DFT results

According to B1WC, Pb₃ZnS₄ (space group P-43m, cubic) has a calculated smallest direct gap of 2.077 eV.

At the r²SCAN+D3(BJ) level, Hf3VS8 (space group P2/m) shows a density of states within about 0.4 eV of the Fermi level of 0.239 states/eV per atom, a spin polarisation near the Fermi level of 73.66 % and a largest spin moment on one atom of 1.227 μB.

According to r²SCAN+rVV10, R-3c AlF3(10-14) on F-43m InP(110) has a work of separation of 0.740 J/m², a shortest distance across of 2.20 Å and an interface dipole of 1.88 eV.

According to r²SCAN+rVV10 shifted to the HSE06 gap, Fr₅NbO₄F₂ (space group Amm2, orthorhombic) has a refractive index at 589 nm (along a) of 1.75, a refractive index at 589 nm (along b) of 1.76 and a refractive index at 589 nm (along c) of 1.75.

At the r²SCAN+rVV10 level, Ta₂PdSe₅ (space group Cmcm, orthorhombic) shows a states at Fermi level with spin-orbit coupling of 0.12 per eV per atom.

According to r2SCAN, Ca₂IrGaO₆ (space group C2/m, monoclinic) has a density of states within about 0.4 eV of the Fermi level of 0.320 states/eV per atom, a spin polarisation near the Fermi level of -81.38 % and a largest spin moment on one atom of 0.932 μB.

According to r2SCAN, KHg₂ (space group Imma, orthorhombic) has a unscreened plasma energy of free electrons of 4.23 eV, a least unscreened plasma energy over polarisations of 3.85 eV, a lowest plasmon of 2.11 eV, a width of clear window above plasmon of 0.31 eV, a sunlight absorbed by an opaque piece of 50 % and a daylight through a 10 nm film of 57 %.

According to r2SCAN, Co₄Ni₃ (space group I4/mmm, tetragonal) (remark: doubtful: it includes the strain energy of another functional's geometry) has a formation energy of -0.01 eV per atom.